Calculated properties

Compound  Space group  Method  Slope of ln(magnetic moment) vs. ln(volume)  B [GPa]
monoclinic Sc8Ag2In  #12  DFT (r2SCAN)  0.91  64.1
trigonal Sr3Mn2ScO9  #164  r2SCAN+U  0.24  167
tetragonal Ce2Ni5C3  #127  DFT (r2SCAN)  1.52  146
triclinic Mo2(PO4)3  #2  r2SCAN+U  0.01  57.6
orthorhombic HfZnAl  #74  DFT (r2SCAN)  3.08  125
Y3Co4B4C3  I4/mmm  DFT (r2SCAN)  2.80  171
Y3AgAu  Cmcm  DFT (r2SCAN)  -0.38  68.2
FeCoAs4  P2/m  DFT (r2SCAN)  2.75  131
orthorhombic Sc2Zn3  #63  DFT (r2SCAN)  -0.72  79.9
monoclinic Y2Fe2B2C  #12  DFT (r2SCAN)  7.71  132
cubic Gd4IrCd  #216  DFT (r2SCAN)  0.09  61.2
monoclinic Y3Zn4In2  #12  DFT (r2SCAN)  -9.62  69.3